Calculated properties

When BiGaRuO6 (P42nm) is calculated with r²SCAN (remark: may be too low, without LO-TO splitting), the frequency of the highest phonon mode is 734 cm⁻¹.